Calculations on In4NPAs2 (Pm) with GFN1-xTB (tight binding) yield a volume of the unit cell (8 atoms) of 194.8 Å³.

With PBEsol, we obtain for tin (Sn) (Pm-3n) a unit cell volume (8 atoms) of 214.5 Å³.

Calculations on Zn3SSe2 (P3m1) with PET-OMAD-S (machine-learned potential) yield a conventional cell volume of 127.7 Å³ and a number of formula units Z of 1.

Calculations on AlBAs2 (R3m) with r2SCAN+D4 yield a cell volume (hexagonal axes, 12 atoms) of 217.5 Å³.

Calculations on V8Co (I4/mmm) with r2SCAN yield a volume of the conventional unit cell of 231.3 Å³ and a number of atoms in the cell of 18.

Calculations on CoZn2Ga (Pmmn) with r2SCAN yield a unit cell volume (8 atoms) of 102.4 Å³.

Calculations on SrLaFeTiO6 (F-43m) with r2SCAN+U yield a volume of the conventional unit cell (Z = 4) of 482.4 Å³.

With MACE-MPA-0 (machine-learned potential), we obtain for HfZrGe2As2 (P4mm) a cell volume (6 atoms) of 111.1 Å³ and a volume per atom of 18.52 Å³.

With r2SCAN, we obtain for La3Au3In8 (C2/m) a volume of the conventional unit cell of 699.2 Å³ and a number of formula units Z of 2.

Calculations on Ga2InP3 (P3m1) with PBEsol yield a volume of the unit cell of 130.9 Å³ and a number of formula units Z of 1.

With r2SCAN, we obtain for hexagonal sodium phosphide a volume of the unit cell (8 atoms) of 185.3 Å³ and a volume per atom of 23.16 Å³.

With MS-B86bl, we obtain for CsNa2As (R3m) a unit cell volume (hexagonal axes) of 469.9 Å³ and a number of atoms in the cell of 12.

With r2SCAN+U, we obtain for PtCrO2 (R-3m) a unit cell volume (hexagonal axes, 12 atoms) of 133.9 Å³.

Calculations on Ge6SSe3Te2 (C2/m) with PBEsol yield a unit-cell volume of 537.7 Å³, a number of formula units Z of 2 and a volume per atom of 22.40 Å³.

With r2SCAN, we obtain for NaGeP (P6_3mc) a unit cell volume (6 atoms) of 129.0 Å³.

Calculations on Sc4Se3STe2 (C2) with PBEsol yield a unit cell volume (20 atoms) of 507.6 Å³.

Calculations on C4H7I2NTe2 (Cc) with PBEsol yield a unit cell volume of 1062 Å³ and a number of atoms in the cell of 64.

Calculations on rock-salt manganese(II) oxide (Fm-3m) with vdW-DF2 yield a unit-cell volume (8 atoms) of 92.40 Å³.

With HSE06, we obtain for MgCuGaTe3 (Cm) a volume of the unit cell of 356.2 Å³ and a number of atoms in the cell of 12.

With r2SCAN, we obtain for Li2SrMg2Pt (P-3m1) a unit-cell volume of 432.4 Å³, a number of formula units Z of 3 and a volume per atom of 24.02 Å³.

Calculations on NiPd3Si8 (Pm-3m) with LDA yield a unit cell volume of 178.6 Å³ and a number of formula units Z of 1.

With r2SCAN, we obtain for Ca3Zr2O7 (Cmcm) a cell volume V (48 atoms) of 655.2 Å³ and a volume per atom of 13.65 Å³.

Calculations on Pt3Pb2 (Pnma) with r2SCAN yield a cell volume (20 atoms) of 403.0 Å³.

Calculations on MgSnCl6 (P312) with r2SCAN yield a unit-cell volume of 185.8 Å³ and a number of formula units Z of 1.

With r2SCAN, we obtain for Fe5Al6Si2 (I-43m) a cell volume V (Z = 4) of 662.0 Å³ and a volume per atom of 12.73 Å³.

With PBEsol, we obtain for C15 ZrV2 a cell volume V (24 atoms) of 381.8 Å³.

Calculations on Sb3Se4 (P6_3/m) with PBEsol yield a volume of the conventional unit cell (Z = 2) of 375.7 Å³.

With PBEsol, we obtain for SrPdAuAsBi (P4/nmm) a volume of the unit cell of 234.5 Å³, a number of formula units Z of 2 and a volume per atom of 23.45 Å³.

With PBEsol, we obtain for Pb2CdSn3Se6 (C2/m) a unit-cell volume of 635.7 Å³ and a number of formula units Z of 2.

Calculations on cubic molybdenum monocarbide with PBEsol yield a conventional cell volume of 81.38 Å³, a number of atoms in the cell of 8 and a volume per atom of 10.17 Å³.

With HSE06+D3(BJ), we obtain for Nb4TeSe (Imma) a cell volume of 450.3 Å³ and a number of formula units Z of 4.

With r2SCAN, we obtain for BeCd2SeTe2 (Imm2) a unit cell volume (Z = 2) of 342.6 Å³.